Computed values

When TlGeTe2 (C2/c) is calculated with r2SCAN+rVV10, the conventional cell volume is 492.8 Å³, the number of formula units Z is 4 and the volume per atom is 30.80 Å³.
When CuCdScS3 (#8) is calculated with HSE06, the volume of the conventional unit cell is 271.6 Å³, the number of formula units Z is 2 and the volume per atom is 22.63 Å³.
We ran r2SCAN on BaCa2O3 (#71) and found that its unit cell volume (12 atoms) is 202.9 Å³.
We ran vdW-DF on Mg2Zn4Se5Te (#156) and found that its volume of the conventional unit cell is 323.0 Å³ and its number of formula units Z is 1.
When KAgPtF6 (#149) is calculated with PET-MAD-S 1.6 (machine-learned potential), the conventional cell volume is 161.8 Å³ and the number of formula units Z is 1.
We ran PET-OMat-S (machine-learned potential) on Ga2AlBAs4 (#111) and found that its conventional cell volume is 167.8 Å³ and its number of atoms in the cell is 8.
When 1T-platinum ditelluride is calculated with r2SCAN+D3(BJ), the cell volume (Z = 1) is 74.62 Å³.
When Pb2HfTiO6 (#25) is calculated with PBE, the cell volume is 140.3 Å³ and the number of atoms in the cell is 10.
When Ga4Te2SeS (#8) is calculated with r2SCAN+D3(BJ), the unit cell volume is 428.7 Å³, the number of atoms in the cell is 16 and the volume per atom is 26.79 Å³.
We ran HSE06 on Sr3Tc2O7 (I4/mmm) and found that its volume of the conventional unit cell (Z = 2) is 317.8 Å³.
We ran r2SCAN on Zr2Ni3Sn2 (#160) and found that its cell volume V (hexagonal axes) is 357.2 Å³, its number of atoms in the cell is 21 and its volume per atom is 17.01 Å³.
When Th2In (#140) is calculated with r2SCAN, the unit cell volume is 370.1 Å³ and the number of atoms in the cell is 12.
We ran r2SCAN on ScTa4C4 (#87) and found that its cell volume V is 225.5 Å³ and its number of atoms in the cell is 18.
We ran LAK on tetragonal lanthanum oxide fluoride (#129) and found that its unit-cell volume is 97.52 Å³ and its number of formula units Z is 2.
We ran MS2 on TiRhAs (#216) and found that its cell volume is 199.8 Å³ and its number of atoms in the cell is 12.
We ran SevenNet-l3i5 (machine-learned potential) on PdIn2 (#140) and found that its cell volume (12 atoms) is 251.7 Å³ and its volume per atom is 20.97 Å³.
We ran PBEsol on PtAuAl4 (P4/mmm) and found that its volume of the unit cell (Z = 1) is 105.6 Å³.
We ran PBE+D3 on phenakite-type dilithium tetrafluoroberyllate and found that its unit cell volume (hexagonal axes) is 1372 Å³ and its number of formula units Z is 18.
When SnGe3 (P3m1) is calculated with PBEsol, the unit cell volume is 205.3 Å³, the number of formula units Z is 2 and the volume per atom is 25.66 Å³.
When Na3Os5Pb2 (#164) is calculated with r2SCAN, the conventional cell volume (80 atoms) is 1728 Å³.
When InSbSe2Te (#160) is calculated with PET-OMAD-S+D3(BJ) (machine-learned potential), the cell volume V (hexagonal axes, Z = 3) is 384.2 Å³.
When pyrochlore-type tungstia is calculated with r2SCAN+rVV10, the cell volume V (64 atoms) is 1071 Å³.
When Ga2AsP (#8) is calculated with MACE-MPA-0+D3(BJ) (machine-learned potential), the unit cell volume is 519.1 Å³ and the number of formula units Z is 6.
When rhombohedral barium metatitanate is calculated with PBE, the unit cell volume (hexagonal axes) is 203.1 Å³ and the number of atoms in the cell is 15.
We ran r2SCAN+D3(BJ) on LiSe3S5 (#1) (remark: doubtful: this method may have relaxed the cell to another structure than the given one) and found that its volume of the unit cell (9 atoms) is 205.4 Å³.
We ran PBEsol on Li2In4Bi2Se3S (C2) and found that its unit cell volume (24 atoms) is 688.9 Å³.
We ran AM05 on Al2AsSb (#8) and found that its cell volume V is 422.5 Å³, its number of formula units Z is 4 and its volume per atom is 26.41 Å³.
We ran r2SCAN on K2PbHgCl6 (R3) and found that its unit cell volume (hexagonal axes) is 923.1 Å³ and its number of atoms in the cell is 30.
We ran PBE on MgTm4Ni (#216) and found that its volume of the unit cell (Z = 16) is 2413 Å³ and its volume per atom is 25.14 Å³.
When K2Ce(PO4)2 (#141) is calculated with RPBE, the volume of the conventional unit cell (52 atoms) is 888.7 Å³.
We ran r2SCAN on VCo2Ni5 (#42) and found that its unit-cell volume is 346.2 Å³ and its number of atoms in the cell is 32.
When Cs2Te4O9 (I-42d) is calculated with LAK, the volume of the unit cell (120 atoms) is 2478 Å³.